{"formula": "SrMg2CoGa", "sg": "P4/mmm", "xc": "r2SCAN", "interband contribution to ε2 at 3 eV": 16, "interband contribution to ε2 at 5 eV": 5.1}
{"formula": "Lu5Ir3", "sg": "P63/mcm", "xc": "r2SCAN", "interband contribution to ε2 at 0.5 eV": 56, "interband contribution to ε2 at 0.75 eV": 42, "interband contribution to ε2 at 1 eV": 38, "interband contribution to ε2 at 1.25 eV": 35, "interband contribution to ε2 at 1.5 eV": 33, "interband contribution to ε2 at 2 eV": 24}
{"formula": "Ca8As5S", "sg": "I-4", "xc": "r2SCAN+rVV10", "interband contribution to ε2 at 3 eV": 11, "interband contribution to ε2 at 5 eV": 8.6}
{"formula": "Ce2CmO6", "sg": "P-3m1", "xc": "r2SCAN", "interband contribution to ε2 at 0.5 eV": 0.90, "interband contribution to ε2 at 0.75 eV": 0.35, "interband contribution to ε2 at 1 eV": 0.51, "interband contribution to ε2 at 1.25 eV": 0.82, "interband contribution to ε2 at 1.5 eV": 1.1, "interband contribution to ε2 at 2 eV": 2.7}
{"formula": "Zr2Nb2Au", "sg": "I4/mmm", "xc": "r2SCAN", "interband contribution to ε2 at 0.5 eV": 99, "interband contribution to ε2 at 0.75 eV": 75, "interband contribution to ε2 at 1 eV": 45, "interband contribution to ε2 at 1.25 eV": 27, "interband contribution to ε2 at 1.5 eV": 31, "interband contribution to ε2 at 2 eV": 26}
{"formula": "YPdZn", "sg": "C2/m", "xc": "r2SCAN", "interband contribution to ε2 at 0.5 eV": 77, "interband contribution to ε2 at 0.75 eV": 51, "interband contribution to ε2 at 1 eV": 36, "interband contribution to ε2 at 1.25 eV": 31, "interband contribution to ε2 at 1.5 eV": 24, "interband contribution to ε2 at 2 eV": 11}
{"formula": "Ba2NiRhSn4", "sg": "Amm2", "xc": "r2SCAN", "interband contribution to ε2 at 0.5 eV": 42, "interband contribution to ε2 at 0.75 eV": 23, "interband contribution to ε2 at 1 eV": 18, "interband contribution to ε2 at 1.25 eV": 16, "interband contribution to ε2 at 1.5 eV": 12, "interband contribution to ε2 at 2 eV": 11}
{"formula": "LaAu10Zn2", "sg": "Fmmm", "xc": "r2SCAN", "interband contribution to ε2 at 0.5 eV": 96, "interband contribution to ε2 at 0.75 eV": 80, "interband contribution to ε2 at 1 eV": 58, "interband contribution to ε2 at 1.25 eV": 46, "interband contribution to ε2 at 1.5 eV": 30, "interband contribution to ε2 at 2 eV": 15}